{"compound": "rhombohedral PuZn3As3", "space_group": "R-3, #148", "method": "r²SCAN", "cell volume V (hexagonal axes, Z = 6) [Å³]": 915.2, "volume per atom [Å³]": 21.79}
{"compound": "ilmenite-type LiNbO3", "space_group": "R-3, #148", "method": "revPBE", "cell volume V (hexagonal axes) [Å³]": 353.3, "number of atoms in the cell": 30}
{"compound": "monoclinic BeMnF6", "space_group": "P2_1/m, #11", "method": "r²SCAN", "cell volume V [Å³]": 203.0, "number of atoms in the cell": 16, "volume per atom [Å³]": 12.69}
{"compound": "trigonal BaPtBiO6", "space_group": "P-31m, #162", "method": "PBEsol", "cell volume V (18 atoms) [Å³]": 289.9}
{"compound": "hexagonal Ta3V7Si6", "space_group": "P-62m, #189", "method": "PET-MAD-S 1.6 (machine-learned potential)", "cell volume V (16 atoms) [Å³]": 220.6}
{"compound": "tetragonal TaAuGa2", "space_group": "P4/mmm, #123", "method": "r²SCAN", "cell volume V (Z = 1) [Å³]": 64.69}
{"compound": "cubic Sr6ZrSe8", "space_group": "Fm-3m, #225", "method": "PET-OMAD-S (machine-learned potential)", "cell volume V [Å³]": 1835, "number of formula units Z": 4}
{"compound": "tetragonal SnBi4Sb4Se", "space_group": "I4, #79", "method": "r2SCAN+rVV10", "cell volume V (Z = 2) [Å³]": 630.0, "volume per atom [Å³]": 31.50}
{"compound": "Ti2AlC MAX phase", "space_group": "P6_3/mmc, #194", "method": "LDA", "cell volume V [Å³]": 106.5, "number of atoms in the cell": 8}
{"compound": "monoclinic Cu2Co2TiSnSe8", "space_group": "C2/m, #12", "method": "PET-OMat-S (machine-learned potential)", "cell volume V [Å³]": 571.5, "number of atoms in the cell": 28, "volume per atom [Å³]": 20.41}
{"compound": "CaGeO3", "space_group": "R-3", "method": "r²SCAN", "cell volume V (hexagonal axes, Z = 6) [Å³]": 347.3, "volume per atom [Å³]": 11.58}
{"compound": "triclinic Nb2VO5", "space_group": "P-1, #2", "method": "r2SCAN+U", "cell volume V [Å³]": 575.5, "number of formula units Z": 6}